Calculated properties

Formula & Symmetry & Theory & Result \\
\hline
Al3 Ca2 Sn1 & No. 8 & r2SCAN & intermediate principal plasma energy normalized to the largest 0.97; total solar absorptance of a smooth, flat surface 42 %; T$_{vis}$ (daylight, 200 nm thick film) 0.00 %; plasmonic quality factor −ε$_1$/ε$_2$ at 555 nm 0.00; reflectance (555 nm) 54 %; reflectivity difference ΔR between polarisations at λ = 555 nm 9 points \\
Ag1 Cu1 Sn1 Te3 & No. 11 & r2SCAN+rVV10 & intermediate principal plasma energy normalized to the largest 0.96; total solar absorptance of a smooth, flat surface 44 %; T$_{vis}$ (daylight, 10 nm thick film) 33 %; plasmonic quality factor −ε$_1$/ε$_2$ at 633 nm 0.00; reflectance (633 nm) 46 %; reflectivity difference ΔR between polarisations at λ = 633 nm 13 points \\
La10Sn4O3 & I4/mmm & r2SCAN+rVV10 & intermediate principal plasma energy normalized to the largest 1; total solar absorptance of a smooth, flat surface 48 %; T$_{vis}$ (daylight, 200 nm thick film) 0.00 %; plasmonic quality factor −ε$_1$/ε$_2$ at 555 nm 0.08; reflectance (555 nm) 47 %; reflectivity difference ΔR between polarisations at λ = 555 nm 0 points \\
In2 Sb1 Ti5 & No. 139 & r2SCAN & intermediate principal plasma energy normalized to the largest 1; total solar absorptance of a smooth, flat surface 43 %; T$_{vis}$ (daylight, 10 nm thick film) 25 %; plasmonic quality factor −ε$_1$/ε$_2$ at 633 nm 0.09; reflectance (633 nm) 58 %; reflectivity difference ΔR between polarisations at λ = 633 nm 3 points \\